DFT results

Ag1 Li3 Lu4 S8 [P-3m1]; LDA; unit cell volume 296.3 Å³; number of atoms in the cell 16
ordered Hg₀.₂Zn₀.₈S₀.₆Te₀.₄ [R3m]; PBEsol+D3(BJ); unit cell volume (hexagonal axes, 30 atoms) 708.5 Å³
Ag1 Au1 Ba1 Ge1 Sn1 [C2]; optB86b-vdW; unit-cell volume (Z = 2) 246.9 Å³; volume per atom 24.69 Å³
NiAuIn4 [P4/mmm]; PET-OMat-S (machine-learned potential); unit-cell volume 134.1 Å³; number of formula units Z 1
Ag1 Rh2 Ti3 [P4/mmm]; TM (remark: doubtful); cell volume V (6 atoms) 92.74 Å³; volume per atom 15.46 Å³
K2 O2 Zn1 [I4/mmm]; PBEsol+D3(BJ); volume of the conventional unit cell (Z = 2) 183.3 Å³; volume per atom 18.33 Å³
Mg4 Pd1 Zn1 [I422]; r2SCAN; unit-cell volume 226.8 Å³; number of formula units Z 2
MnCo3Ge2 [Immm]; r2SCAN; unit cell volume (24 atoms) 280.6 Å³
Mg1 O2 Sr1 [P6₃/mmc]; PBE; cell volume V 105.5 Å³; number of atoms in the cell 8; volume per atom 13.19 Å³
Ni1 Pt1 Ru2 [P4mm]; MS1; unit cell volume (Z = 1) 52.17 Å³
Al4 O10 Si1 Zr1 [Amm2]; MACE-MPA-0 (machine-learned potential); volume of the conventional unit cell (Z = 2) 336.2 Å³
Cd2 Ga3 Zn3 [R32]; r²SCAN+D3(BJ); volume of the conventional unit cell (hexagonal axes) 417.7 Å³; number of atoms in the cell 24
Hg3S2Te [C2]; PET-OMat-S+D3(BJ) (machine-learned potential); unit cell volume 314.5 Å³; number of atoms in the cell 12; volume per atom 26.21 Å³
Ag1 F2 [Pna2₁]; r2SCAN; conventional cell volume 169.6 Å³; number of formula units Z 4
Y3AlGeSi4 [I41md]; r2SCAN; unit-cell volume 720.4 Å³; number of formula units Z 4; volume per atom 20.01 Å³
K1 Mg1 N1 [Cmce]; r2SCAN; cell volume V 478.8 Å³; number of formula units Z 8
S4 Sn1 Zn3 [P4/mmm]; HSE06; volume of the conventional unit cell (8 atoms) 147.9 Å³
Al2 As1 P1 [R3m]; PBE+D3(BJ); cell volume (hexagonal axes) 258.3 Å³; number of formula units Z 3; volume per atom 21.52 Å³
Sn4 V1 Zn1 [P4/mcc]; r2SCAN; unit-cell volume 261.8 Å³; number of formula units Z 2
Ag1 Cu1 O2 [P2₁/c]; r2SCAN; unit cell volume (8 atoms) 92.56 Å³
C [Fmmm]; GFN1-xTB (tight binding); cell volume (8 atoms) 68.75 Å³
Hf4 S5 Se3 [Cm]; rev-vdW-DF2; cell volume 555.5 Å³; number of formula units Z 2
Mg8Cd8OTe8Se7 [P1]; HSEsol; unit cell volume (Z = 1) 918.4 Å³
K3AsS3 [P213]; r²SCAN+rVV10; cell volume (28 atoms) 802.8 Å³
Bi1 Rh1 Te1 [Pc]; r²SCAN+rVV10; cell volume V 436.1 Å³; number of atoms in the cell 18; volume per atom 24.23 Å³
Zn4S2SeTe [P3m1]; PBEsol; cell volume (8 atoms) 176.9 Å³
Co1 Cu1 [P-6m2]; PBEsol; volume of the unit cell 21.82 Å³; number of formula units Z 1
Ag1 O3 Te1 [C2/m]; r²SCAN+D3(BJ); unit cell volume 299.7 Å³; number of formula units Z 4
Ag1 Cu5 Pt2 [I4/mmm]; EAM (force field); volume of the conventional unit cell (16 atoms) 204.3 Å³
C₉H₆N₂OS₂ [P-1]; r²SCAN+rVV10; unit cell volume 444.4 Å³; number of atoms in the cell 40
CuAu-ordered AlGaAs₂; r²SCAN+D4; unit cell volume 90.26 Å³; number of formula units Z 1
Ag5Cu3S4 [P2/m]; r²SCANh; unit-cell volume 238.4 Å³; number of formula units Z 1